tetragonal BaAg2Si2 in I4/mmm, under biaxial strain of +2% in the (110) plane
functional: LDA
lowest q = 0 optical phonon frequency ν_opt (minus sign if imaginary): 66.81 cm-1

trigonal ordered ZnS0.8Te0.2 in P3m1, -3% [1-100] uniaxial strain
functional: Stillinger-Weber (force field)
lowest q = 0 optical phonon frequency ν_opt (minus sign if imaginary): 23.04 cm-1

rhombohedral Li4RaSb2 in R-3m, under biaxial strain of +1% in the (0001) plane
functional: r²SCAN
lowest q = 0 optical phonon frequency ν_opt (minus sign if imaginary): 59.72 cm-1

orthorhombic NbMoRhAl5 in Pmm2
functional: MACE-MPA-0 (machine-learned potential)
lowest q = 0 optical phonon frequency ν_opt (minus sign if imaginary): 101.9 cm-1

Al6P3As2Sb in Pmm2
functional: PET-MAD-S 1.6 (machine-learned potential)
lowest q = 0 optical phonon frequency ν_opt (minus sign if imaginary): 59.93 cm-1
lattice thermal conductivity at 300 K, averaged over x, y and z: 31.97 W m-1 K-1
average lattice thermal conductivity of the isotopically pure crystal at 300 K: 32.23 W m-1 K-1

orthorhombic Cs2Li4AsSb in Pmm2
functional: PBEsol
lowest q = 0 optical phonon frequency ν_opt (minus sign if imaginary): 30.35 cm-1

rhombohedral ScCuSe2 in R-3m
functional: PET-MAD-S 1.6 (machine-learned potential)
lowest q = 0 optical phonon frequency ν_opt (minus sign if imaginary): 61.01 cm-1

triclinic Au4Se4Br3Cl in P1
functional: PBEsol
lowest q = 0 optical phonon frequency ν_opt (minus sign if imaginary): 20.98 cm-1